Crystal & Symmetry & Method & Result \\
\hline
Mg3Pt6CoNi2 & C2/m & DFT-r2SCAN & volume of the conventional unit cell (24 atoms) 340.9 Å³ \\
Ba2NBr & R-3m & r2SCAN+rVV10 & volume of the conventional unit cell (hexagonal axes, Z = 3) 345.4 Å³; volume per atom 28.78 Å³ \\